First-principles data

According to r²SCAN + SOC, PoCl6F2 in P-1 has a valence-band spin splitting of 0.00 meV, a valence-band spin-splitting constant of 0.00 eV Å, a conduction-band spin splitting of 0.00 meV and a coefficient α of the linear-in-k spin splitting in the conduction band of 0.00 eV Å. At the r²SCAN + SOC level, monoclinic C8H12N12 in P2_1/c shows a valence-band spin splitting of 0.00 meV, a valence-band spin-splitting constant of 0.00 eV Å, a conduction-band spin splitting of 0.00 meV and a coefficient α of the linear-in-k spin splitting in the conduction band of 0.00 eV Å. At the r²SCAN + SOC level, tetragonal Ba8Sb4OF2 in I4/mmm shows a valence-band spin splitting of 0.00 meV, a valence-band spin-splitting constant of 0.00 eV Å, a conduction-band spin splitting of 0.00 meV and a coefficient α of the linear-in-k spin splitting in the conduction band of 0.00 eV Å. At the r²SCAN + SOC level, CaMg5(CO3)(PO4)3(OH) in P-1 shows a valence-band spin splitting of 0.00 meV, a valence-band spin-splitting constant of 0.00 eV Å, a conduction-band spin splitting of 0.00 meV and a coefficient α of the linear-in-k spin splitting in the conduction band of 0.00 eV Å. According to r²SCAN + SOC, orthorhombic MgTeO4 in Pbcn has a valence-band spin splitting of 0.00 meV, a valence-band spin-splitting constant of 0.00 eV Å, a conduction-band spin splitting of 0.00 meV and a coefficient α of the linear-in-k spin splitting in the conduction band of 0.00 eV Å. According to r²SCAN + SOC, corundum-type Co2O3 has a valence-band spin splitting of 0.00 meV, a valence-band spin-splitting constant of 0.00 eV Å, a conduction-band spin splitting of 0.00 meV and a coefficient α of the linear-in-k spin splitting in the conduction band of 0.00 eV Å. According to r²SCAN + SOC, orthorhombic SrSe2 in Pnma has a valence-band spin splitting of 0.00 meV, a valence-band spin-splitting constant of 0.00 eV Å, a conduction-band spin splitting of 0.00 meV and a coefficient α of the linear-in-k spin splitting in the conduction band of 0.00 eV Å. At the r²SCAN + SOC level, monoclinic Bi2MgO5 in P2_1/c shows a valence-band spin splitting of 0.00 meV, a valence-band spin-splitting constant of 0.00 eV Å, a conduction-band spin splitting of 0.00 meV and a coefficient α of the linear-in-k spin splitting in the conduction band of 0.00 eV Å. According to r²SCAN + SOC, monoclinic Bi4HgSeS6 in C2/m has a valence-band spin splitting of 0.00 meV, a valence-band spin-splitting constant of 0.00 eV Å, a conduction-band spin splitting of 0.00 meV and a coefficient α of the linear-in-k spin splitting in the conduction band of 0.00 eV Å. According to r²SCAN + SOC, CuInZrSe3 in Cmcm has a valence-band spin splitting of 0.00 meV, a valence-band spin-splitting constant of 0.00 eV Å, a conduction-band spin splitting of 0.00 meV and a coefficient α of the linear-in-k spin splitting in the conduction band of 0.00 eV Å. According to r²SCAN + SOC, monoclinic ordered SnTe0.5S1.5 in C2/m has a valence-band spin splitting of 0.00 meV, a valence-band spin-splitting constant of 0.00 eV Å, a conduction-band spin splitting of 0.00 meV and a coefficient α of the linear-in-k spin splitting in the conduction band of 0.00 eV Å. At the r²SCAN + SOC level, rhombohedral Rb4YbI6 in R-3c shows a valence-band spin splitting of 0.00 meV, a valence-band spin-splitting constant of 0.00 eV Å, a conduction-band spin splitting of 0.00 meV and a coefficient α of the linear-in-k spin splitting in the conduction band of 0.00 eV Å. According to r²SCAN + SOC, tetragonal AgZnAsO4 in I-4 has a valence-band spin splitting of 38 meV and a conduction-band spin splitting of 0.00 meV. At the r²SCAN + SOC level, cubic K4MgU3O12 in Im-3m shows a valence-band spin splitting of 0.00 meV, a valence-band spin-splitting constant of 0.00 eV Å, a conduction-band spin splitting of 0.00 meV and a coefficient α of the linear-in-k spin splitting in the conduction band of 0.00 eV Å. At the r²SCAN + SOC level, orthorhombic CaBi2SnO8 in Cmmm shows a valence-band spin splitting of 0.00 meV, a valence-band spin-splitting constant of 0.00 eV Å, a conduction-band spin splitting of 0.00 meV and a coefficient α of the linear-in-k spin splitting in the conduction band of 0.00 eV Å. According to r²SCAN + SOC, tetragonal Ba8As4OF2 in I4/mmm has a valence-band spin splitting of 0.00 meV, a valence-band spin-splitting constant of 0.00 eV Å, a conduction-band spin splitting of 0.00 meV and a coefficient α of the linear-in-k spin splitting in the conduction band of 0.00 eV Å. According to r²SCAN + SOC, trigonal GaSiS3 in P-31m has a valence-band spin splitting of 0.00 meV, a valence-band spin-splitting constant of 0.00 eV Å, a conduction-band spin splitting of 0.00 meV and a coefficient α of the linear-in-k spin splitting in the conduction band of 0.00 eV Å. At the r²SCAN + SOC level, orthorhombic Hg2CdS3 in Cmc2_1 shows a valence-band spin splitting of 0.00 meV, a valence-band spin-splitting constant of 0.14 eV Å, a conduction-band spin splitting of 0.00 meV and a coefficient α of the linear-in-k spin splitting in the conduction band of 0.07 eV Å. According to r²SCAN + SOC, monoclinic Th(CO3)2 in C2/c has a valence-band spin splitting of 0.00 meV, a valence-band spin-splitting constant of 0.00 eV Å, a conduction-band spin splitting of 0.00 meV and a coefficient α of the linear-in-k spin splitting in the conduction band of 0.00 eV Å. At the r²SCAN + SOC level, LiC5H3O2N4·2H2O in P1 shows a valence-band spin splitting of 0.00 meV and a conduction-band spin splitting of 0.00 meV. At the r²SCAN + SOC level, rhombohedral KAg2LaCl6 in R3 shows a valence-band spin splitting of 7 meV and a conduction-band spin splitting of 0.00 meV. According to r²SCAN + SOC, NaAsS2 in P21/c has a valence-band spin splitting of 0.00 meV, a valence-band spin-splitting constant of 0.00 eV Å, a conduction-band spin splitting of 0.00 meV and a coefficient α of the linear-in-k spin splitting in the conduction band of 0.00 eV Å. At the r²SCAN + SOC level, CsAsCl4 in P21 shows a valence-band spin splitting of 0.00 meV and a conduction-band spin splitting of 1 meV. According to r²SCAN + SOC, monoclinic MgHg(SeO4)2 in C2/m has a valence-band spin splitting of 0.00 meV, a valence-band spin-splitting constant of 0.00 eV Å, a conduction-band spin splitting of 0.00 meV and a coefficient α of the linear-in-k spin splitting in the conduction band of 0.00 eV Å.